DFT results

| Crystal | System | Functional | Remark | Em (3D) [eV] |
|---|---|---|---|---|
| ZnS (zinc sulfide) | nitrogen diffusing interstitially, zinc-blende, singly negative | RPA+ on r²SCAN's orbitals | this method missed its lab check | 1.42 |